We ran r2SCAN on AlLa4 (space group C2/m) and found that its field gradient Vzz (Al) is 1.12 ×10²¹ V/m², its quadrupole coupling size (Al) is 3.98 MHz and its highest NQR line (Al) is 1.19 MHz.
We ran r2SCAN+rVV10 on F8Hg2K (space group C2/m) and found that its energy above hull is 63 meV/atom, its cohesive energy is 2.38 eV/atom, its density is 5.32 g/cm³ and its formation energy with spin-orbit coupling is -1.532 eV/atom.
We ran r2SCAN+rVV10 on Pnma Pt2Ge3(100)/P63/mmc beryllium(0001) and found that its shortest distance across is 2.10 Å.
When SnBr2 (space group Pnma) is calculated with HSE06 (remark: doubtful: it includes the strain energy of another functional's geometry), the formation energy is -0.84 eV/atom. Experiment gives SnBr2 (Pnma) a formation enthalpy of -268 kJ/mol (orthorhombic).
When TiNi6In (space group P4/mmm) is calculated with r2SCAN, the interband ε2 (3 eV) is 14 and the interband ε2 (5 eV) is 6.4.
When Cu(Si) in a-SiN1.333 (Δμ_Cu = 0 (fcc Cu), Δμ_Si = 0 (elemental Si), EF − E_VBM = 0, site average) is calculated with r2SCAN (remark: the same calculation in HSE06 failed its lab check in oxides; a learned potential made the glass), the formation energy (charge 0) is 5.96 eV, the formation energy (charge -1) is 6.38 eV, the formation energy (charge -2) is 7.61 eV and the formation energy (charge -3) is 9.97 eV.
We ran r2SCAN on Au2F8Zn (space group P21/c) (temperature: 300 K) and found that its median speed (heat carriers along the best direction) is 1.2 km/s and its median lifetime (heat carriers along the best direction) is 6.0 ps.
When Ba3Fe2Sn7 (space group Cmmm) is calculated with r2SCAN, the field gradient Vzz (Fe) is -1.63 ×10²¹ V/m² and the field gradient's asymmetry (Fe) is 0.53.
When silver titanate (Ag2TiO3) (space group C2/c) is calculated with HSE06 with spin-orbit coupling where it matters, at 300 K, the density-of-states mass of the holes in HSE06 is 4.75 mₑ.
We ran PBEsol on Ag4SbSn (space group P4mm) and found that its density of states within about 0.4 eV of the Fermi level is 0.305 states/eV per atom.
We ran vdW-DF-C09 on AgF4Y (space group P4/mmm) (remark: doubtful) and found that its hole mass (harmonic mean over directions) is 6.789 m_e.
We ran r2SCAN on GeRuS (space group Pmn21) (temperature: 600 K) and found that its cubic forces at classical thermal displacements percent of harmonic is 18, its four phonon percent of heat carrying phonons scattering is 4 and its tunnelling percent of conductivity is 3.